At the Boltzmann equation in r²SCAN level, Pb2GeTa4O13 (P1, triclinic) (temperature: 300) shows a mean lattice thermal conductivity at 300 K by the Boltzmann equation in r2SCAN of 1.76 W/(m K), a lattice thermal conductivity in its worst direction at 300 K by the Boltzmann equation in r2SCAN of 1.49 W/(m K), a ratio of the best direction's lattice thermal conductivity to the worst's at 300 K by the Boltzmann equation in r2SCAN of 1.36, a mean width of the phonons, as a share of their frequency, in r2SCAN at 300 K of 3.3 % and a share of the lattice thermal conductivity that is tunnelling between modes at 300 K by the Boltzmann equation in r2SCAN of 27.41 %.
At the r²SCAN+U level, EuNpO4 (C2/c, monoclinic) shows a volume of 13.4 Å³/atom.
According to DFT-HSE06, a (001)-oriented chromium tetraphosphide surface (C2/c, monoclinic) (top layer 2 P, then Cr, from the bulk band edges) has a surface ionization energy of 5.28 eV.
At the r²SCAN+D3(BJ) level, NaICl2 (P6_3/mmc, hexagonal) shows a lowest optical phonon at the zone centre (negative if imaginary) of -25.16 cm⁻¹, a mean electronic relative permittivity of 3.177 and a long-wavelength refractive index (mean over directions) of 1.782.
According to DFT-r2SCAN, FeRh4Zn2Ga (P4/mmm) has a field gradient Vzz (Fe) of -0.57 ×10²¹ V/m², a field gradient's asymmetry (Fe) of 0.00, a field gradient Vzz (Rh) of 0.19 ×10²¹ V/m², a field gradient's asymmetry (Rh) of 0.82, a field gradient Vzz (Ga) of 0.09 ×10²¹ V/m² and a field gradient's asymmetry (Ga) of 0.00.
According to DFT-r2SCAN, La6PtGa2 (P-62m, hexagonal) has a unscreened plasma energy of free electrons of 1.78 eV, a lowest plasmon of 11.25 eV, a plasmonic quality −ε1/ε2 at 633 nm of 0.37, a sunlight absorbed by an opaque piece of 36 %, a daylight through a 10 nm film of 24 % and a width of hyperbolic range of 0.00 eV.
According to r²SCAN with HSE06 band edges, Se on P's site in arsenopyrite-type RhP2 (P21/c) (site 4e at 0.34 0.62 0.13, in the growth that favours it most) (remark: further charges may be stable) has a formation energy with Fermi level in mid gap of 0.46 eV.
At the HSE06 + spin-orbit coupling level, electrons in UO2F2 (R-3m) (remark: The electrons are so heavy that they may hop rather than move in bands, which the calculation assumes) shows a Seebeck coefficient at 300 K (doping 1e+18 per cm³) of -853 μV/K, a Seebeck coefficient at 300 K (doping 1e+19 per cm³) of -654 μV/K, a Seebeck coefficient at 300 K (doping 1e+20 per cm³) of -456 μV/K and a Seebeck coefficient at 300 K (doping 1e+21 per cm³) of -256 μV/K.
According to DD-RSH-CAM, K on Ba's site in Ba3Nb2O2(PO4)4 (P-1) (site 2i at 0.51 0.77 0.41) (remark: further charges may be stable) has a transition level above valence band (0/-1) of 2.30 eV and a transition level below conduction band (0/-1) of 4.91 eV.
According to DFT-r2SCAN, La3Co4Ge4 (C2/m, monoclinic) has a mean Bader basin volume (La) of 22.0 Å³, a mean Bader basin volume (Co) of 16.3 Å³ and a mean Bader basin volume (Ge) of 21.9 Å³.
At the r²SCAN+rVV10 level, Cs8AuTl3In8 (R-3c) shows a density of 5.38 g/cm³, an energy above competing phases of 32 meV/atom and a cohesive energy of 2.19 eV/atom.
According to DFT-r2SCAN, the boron–antimony complex (B_Ge–Sb_Si) in zinc-blende Si0.5Ge0.5 (F-43m, cubic) (an ordered alloy) has a lowest energy found relative to the nearest pair (charge 0, 4.6 Å apart) of 0.21 eV.
According to r²SCAN+U, Ti2P3NO13 (Cc, monoclinic) has a calculated band gap of 1.81 eV.
At the DFT-r2SCAN level, Zr2N2Te (Immm) shows a shear modulus of 51 GPa and a Young's modulus of 134 GPa.
According to DFT-r2SCAN, Si(111)/SiO2 interface with interstitial H, abrupt model (0.65×10¹⁴ per cm²) (remark: another sort of site lies lower; an idealized interface; this method failed its lab check) has a segregation energy (from the interior of Si) of -0.30 eV and a potential step from the dopant (rise of SiO2's bands against Si's) of 0.00 eV.
According to r²SCAN + spin-orbit coupling, Sr4Bi2O (I4/mmm, tetragonal) (remark: The undoped crystal's own electrons and holes change the coefficient by 10 μV/K or more up to 10¹⁸ per cm³ at 900 K, and the second set's often at heavier doping and lower temperature too. Those values hang on the gap, and on giving electrons and holes the same relaxation time. r2SCAN usually makes a gap too narrow. HSE06 gives these bands a gap of 0.86 eV) has a undoped Seebeck coefficient (600 K) of -79 μV/K and a undoped Seebeck coefficient (900 K) of -50 μV/K.